{"formula": "Cd2SnS3", "sg": "C2/c", "xc": "MACE-MPA-0 (machine-learned potential)", "polycrystalline shear wave velocity [km/s]": 2.150, "Debye characteristic temperature from elastic data [K]": 254.8}
{"formula": "triclinic TaNb₃P₈", "sg": "P1, no. 1", "xc": "MACE-MPA-0 (machine-learned potential)", "polycrystalline shear wave velocity [km/s]": 3.531, "Debye characteristic temperature from elastic data [K]": 466.6}
{"formula": "orthorhombic B₃AlAs₄", "sg": "Amm2, no. 38", "xc": "DFT-PBEsol", "polycrystalline shear wave velocity [km/s]": 4.142, "Debye characteristic temperature from elastic data [K]": 541.5}
{"formula": "orthorhombic MgWO₄", "sg": "Cmcm, no. 63", "xc": "DFT-PBEsol", "polycrystalline shear wave velocity [km/s]": 2.691, "Debye characteristic temperature from elastic data [K]": 374.9}
{"formula": "tetragonal GaB₂N₂P", "sg": "I-4m2, no. 119", "xc": "vdW-DF2", "polycrystalline shear wave velocity [km/s]": 4.887, "Debye characteristic temperature from elastic data [K]": 745.5}
{"formula": "orthorhombic Hf₃TiRu₂", "sg": "Amm2, no. 38", "xc": "MACE-MPA-0 (machine-learned potential)", "polycrystalline shear wave velocity [km/s]": 2.152, "Debye characteristic temperature from elastic data [K]": 275.4}
{"formula": "trigonal Ge₃Si₅C₈", "sg": "P3m1, no. 156", "xc": "DFT-PBEsol", "polycrystalline shear wave velocity [km/s]": 6.303, "Debye characteristic temperature from elastic data [K]": 931.8}
{"formula": "Pb4O2SBr2", "sg": "C2/m", "xc": "DFT-PBEsol", "polycrystalline shear wave velocity [km/s]": 1.385, "Debye characteristic temperature from elastic data [K]": 157.5}
{"formula": "monoclinic In₂GeI₄", "sg": "C2/m, no. 12", "xc": "DFT-PBEsol", "polycrystalline shear wave velocity [km/s]": 1.159, "Debye characteristic temperature from elastic data [K]": 117.1}